Ga3 Rh4 Zr2 [C2/m, monoclinic] | DFT-r2SCAN (remark: elastically unstable) | second-order elastic constant C46: 4.1 GPa
As2 Cs2 Pd1 [Cmcm, orthorhombic] | r2SCAN+rVV10 | second-order elastic constant C11: 37.1 GPa | second-order elastic constant C12: 16.8 GPa | second-order elastic constant C13: 8.1 GPa | second-order elastic constant C22: 30.0 GPa | second-order elastic constant C23: 21.7 GPa | second-order elastic constant C33: 45.7 GPa